{"compound": "Al6N4PAs", "space_group": "P3m1", "system": "on the lattice of Ga6N4PAs", "method": "GGA-PBEsol", "bulk modulus B_0 [GPa]": 102}
{"compound": "HgAsP", "space_group": "R3m", "method": "r²SCAN and r²SCAN+rVV10", "n (E ⊥ c)": 3.790, "index of refraction for c-polarized light": 3.225}
{"compound": "AgRb2As3Se6", "space_group": "P2_1/c", "system": "F substitutional on Se (F_Se), site 4e at 0.09 0.24 0.05", "method": "r²SCAN+rVV10 with HSE06 band edges", "charge-state transition level (+/−) referenced to the VBM [eV]": 1.22, "charge-state transition level (+/−) under the CBM [eV]": 0.93}
{"compound": "ZrMgN2", "system": "(001) slab, about 11 Å thick ({11-20} on the underlying hexagonal axes)", "method": "HSEsol", "ionization energy [eV]": 4.2}
{"compound": "AgLi2KBr4", "space_group": "I-42m", "method": "r²SCAN+rVV10 shifted to the HSE06 gap", "n_o(589 nm)": 1.70, "c-axis refractive index at 589 nm": 1.73}
{"compound": "amorphous Hf67Si26Al7 oxynitride with 18% N", "method": "r²SCAN+rVV10", "remark": "a learned potential made the glass", "mass density (ρ) [g/cm3]": 7.592, "Young's modulus of elasticity [GPa]": 138.462, "average cation coordination number": 5.493, "mean bond length ⟨d⟩ [angstrom]": 2.016, "energy of formation ΔE_f [eV/atom]": -3.094}
{"compound": "C24H42As2Cl2Pt", "space_group": "P-1", "method": "r²SCAN+rVV10", "shear modulus G [GPa]": 4.5, "Young's modulus of elasticity [GPa]": 11.8, "Poisson ratio (ν)": 0.33, "calculated density [g/cm3]": 1.88, "inverse volume compressibility [GPa]": 11.1, "universal anisotropy index (5G_V/G_R + K_V/K_R − 6)": 1.5}
{"compound": "PaGdRa2O6", "space_group": "Fm-3m", "system": "Gd-155 Moessbauer spectrometry", "method": "r²SCAN", "Gd Mössbauer isomer shift with respect to a source in SmPd3 [mm/s]": 0.44, "quadrupole coupling eQV_zz at the Gd site [mm/s]": 0.00}